First-principles data

Within r2SCAN+rVV10, NiP2Se7 [C2] is found to have an E_form of -0.1 eV per atom. monoclinic PuNaO4 [P21/c, #14] was studied in r²SCAN, where its E_form equals -2.3 eV per atom. Within r²SCAN, tetragonal Li4ON2 [P4/mmm, #123] is found to have an E_form of -1.0 eV per atom. Within r2SCAN+rVV10, tetragonal Ge3Si2 [P41212, #92] is found to have an E_form of 0.0 eV per atom. Within r²SCAN, rhombohedral AlH3 [R-3c, #167] is found to have an E_form of -0.1 eV per atom. As measured, it has a formation enthalpy of -11.4 kJ/mol (hexagonal, 298 K). Within MS1, tetragonal CuZnBa2 [P4/mmm, #123] is found to have an E_form of 0.0 eV per atom. Within r²SCAN, trigonal Mn2TmO6 [P-31m, #162] is found to have an E_form of -2.4 eV per atom. Within r²SCAN, CaBe2Ge2-type Ni2PrAs2 is found to have an E_form of -0.9 eV per atom.